Calculated properties

Calculations on HfI$_{3}$ (P6$_{3}$/mcm, #193) with r2SCAN+rVV10 yield a bare plasma frequency ω$_{pl}$ of 2.31 eV, a root mean square (RMS) electron velocity on the Fermi surface of 4.84 ×10⁵ m/s, a resistivity–mean free path product (ρλ) of 58.7 ×10⁻¹⁶ Ω m², an ω$_{p}$,min of 0.88 eV, a maximum plasma energy ħω_p of 3.81 eV and a ρ$_{0λ}$ along the best axis of 27.8 ×10⁻¹⁶ Ω m².
Calculations on GdAs (Fm-3m) with BEEF-vdW yield a formation energy of -1.5 eV per atom. In the lab, it shows a formation enthalpy of -74.4 kcal/mol, or -1.61 eV/atom (NaCl structure).
Calculations on BNbO$_{4}$ (I$\bar{4}$, #82) (fixed BVO$_{4}$ cell) with PET-OMat-S (machine-learned potential) yield a minimum optical phonon frequency ω$_{min}$ at the Γ point (imaginary modes negative) of 123.8 1/cm.
With PET-OMat-S (machine-learned potential), we obtain for B$_{2}$NiY (Amm2, #38) (fixed YNiC$_{2}$ cell) a minimum optical phonon frequency ω$_{min}$ at the Γ point (imaginary modes negative) of 156.4 1/cm.
Calculations on $\mathrm{Cu_{Pd}}$ in Ni$_{2}$PdSc (P4/mmm, #123) (substitution level 1/8) with GGA-PBEsol yield a N(E) within ~0.4 eV of E$_{F}$ of 0.934 states/eV per atom and a largest local magnetic moment (spin contribution) of 0.188 Bohr magnetons.
Calculations on HNNa$_{2}$O$_{3}$S (Pccn, #56) with r²SCAN yield a mean Bader basin volume V$_{Bader}$ of Na of 8.5 Å3, a mean Bader basin volume V$_{Bader}$ of N of 18.4 Å3, a mean Bader basin volume V$_{Bader}$ of H of 5.5 Å3, a mean Bader basin volume V$_{Bader}$ of S of 4.0 Å3 and a mean Bader basin volume V$_{Bader}$ of O of 16.9 Å3.
With r²SCAN, we obtain for interstitial Cl at the CoSi$_{2}$(001)/Si$_{0.5}$Ge$_{0.5}$(001) interface (1.62 x 10^14 cm^-2) (remark: a lone dopant may differ; an idealized interface; this method failed its lab check) an electron SBH of 0.35 eV and a Schottky barrier height for holes of 0.25 eV.
With r²SCAN, we obtain for InSc (Cmcm, #63) a local magnetic moment on Sc of 0.23 Bohr magnetons.
Calculations on $\mathrm{Mg_{Cu}}$ in stannite-type Cu$_{2}$HgSiTe$_{4}$ with HSE yield an ε(+/0) − E$_{v}$ of 0.84 eV and an E$_{c}$ − ε(+/0) of 0.00 eV.
With r2SCAN shifted to the HSE06 gap, we obtain for Cl$_{2}$Cs$_{2}$F$_{4}$Pd (I4/mmm, #139) a photon energy at which the direct absorption coefficient reaches 1 μm⁻¹ of 3.74 eV, a calculated energy difference ΔE (absorption onset minus band gap) of 0.81 eV, a photon energy at which the direct absorption coefficient reaches 10 μm⁻¹ of 3.88 eV, an α$_{dir}$(589 nm) of 0.00 per μm and an ideal solar cell efficiency for a 0.5 μm thick absorber with direct absorption only of 1.0 %.
Calculations on InLiMgMo$_{3}$O$_{12}$ (P$\bar{1}$, #2) with r²SCAN yield a stiffness matrix element C$_{44}$ of 37.5 GPa, a stiffness matrix element C$_{55}$ of 21.4 GPa, a stiffness matrix element C$_{66}$ of 25.7 GPa, a stiffness matrix element C$_{14}$ of 4.2 GPa, a stiffness matrix element C$_{15}$ of 3.3 GPa and a stiffness matrix element C$_{16}$ of 3.0 GPa.
With r²SCAN, we obtain for GeNbY (P4/nmm, #129) a net spin moment of 0.2 Bohr magnetons per atom.